## orthorhombic InMgCs₂Sb₂ (Ibam)
r2SCAN+rVV10 results
mean Bader charge (Cs): 0.68 e
mean Bader charge (Mg): 1.49 e
mean Bader charge (In): 0.25 e
mean Bader charge (Sb): -1.55 e

## rhombohedral Ac₂GeTe (R3̄m)
r2SCAN+rVV10 results
mean Bader charge (Ac): 1.74 e
mean Bader charge (Ge): -2.08 e
mean Bader charge (Te): -1.40 e

## monoclinic Pd₄TiHf₂P₄ (Pm)
r²SCAN results
mean Bader charge (Hf): 1.80 e
mean Bader charge (Ti): 1.52 e
mean Bader charge (Pd): -0.38 e
mean Bader charge (P): -0.90 e

## trigonal In₂CrTi₃C₂ (P3m1)
r²SCAN results
mean Bader charge (Ti): 1.48 e
mean Bader charge (Cr): 1.00 e
mean Bader charge (In): -0.72 e
mean Bader charge (C): -2.00 e

## orthorhombic NiAg₂PO₄ (Pmn2₁)
r2SCAN+U results
mean Bader charge (Ag): 0.39 e
mean Bader charge (Ni): 1.32 e
mean Bader charge (P): 3.86 e
mean Bader charge (O): -1.49 e

## monoclinic Au₂Rb₃CsP₂ (Pm)
r2SCAN+rVV10 results
mean Bader charge (Cs): 0.70 e
mean Bader charge (Rb): 0.75 e
mean Bader charge (Au): -0.51 e
mean Bader charge (P): -0.96 e

## hexagonal Al₂Cu₄HfCa (P6̄m2)
r²SCAN results
mean Bader charge (Ca): 1.36 e
mean Bader charge (Hf): 1.54 e
mean Bader charge (Cu): -1.28 e
mean Bader charge (Al): 1.11 e

## triclinic W₂AgYO₈ (P1̄)
r²SCAN results
mean Bader charge (Ag): 0.77 e
mean Bader charge (Y): 2.36 e
mean Bader charge (W): 3.06 e
mean Bader charge (O): -1.16 e

## triclinic Co₂Fe₃VP₆O₂₄ (P1)
r2SCAN+U results
mean Bader charge (Co): 1.52 e
mean Bader charge (Fe): 2.07 e
mean Bader charge (V): 2.46 e
mean Bader charge (P): 3.90 e
mean Bader charge (O): -1.46 e

## triclinic C₃₀H₂₂Cl₂CuN₂O₁₂ (P1̄)
r2SCAN+rVV10 results
mean Bader charge (N): -1.18 e
mean Bader charge (H): 0.16 e
mean Bader charge (Cu): 1.19 e
mean Bader charge (C): 0.14 e
mean Bader charge (O): -1.09 e
mean Bader charge (Cl): 3.30 e

## La4MgZn3 (Pmmm)
r²SCAN results
mean Bader charge (La): 0.98 e
mean Bader charge (Mg): -0.25 e
mean Bader charge (Zn): -1.22 e

## orthorhombic NiLaBaTe₃ (Cmcm)
r2SCAN+rVV10 results
mean Bader charge (Ba): 1.41 e
mean Bader charge (La): 1.70 e
mean Bader charge (Ni): 0.16 e
mean Bader charge (Te): -1.09 e

## trigonal ScZnTlCl₆ (P3̄1c)
r2SCAN+rVV10 results
mean Bader charge (Tl): 0.80 e
mean Bader charge (Zn): 1.24 e
mean Bader charge (Sc): 2.02 e
mean Bader charge (Cl): -0.68 e

## monoclinic PdC₁₀N₂H₁₀I₂ (C2/m)
r2SCAN+rVV10 results
mean Bader charge (N): -1.28 e
mean Bader charge (H): 0.10 e
mean Bader charge (Pd): 0.51 e
mean Bader charge (C): 0.18 e
mean Bader charge (I): -0.39 e

## Rb2MoO4 (C2/m)
r²SCAN results
mean Bader charge (Rb): 0.88 e
mean Bader charge (Mo): 2.65 e
mean Bader charge (O): -1.10 e

## NaCoPO4 (P21/c)
r2SCAN+U results
mean Bader charge (Na): 0.89 e
mean Bader charge (Co): 1.43 e
mean Bader charge (P): 3.87 e
mean Bader charge (O): -1.55 e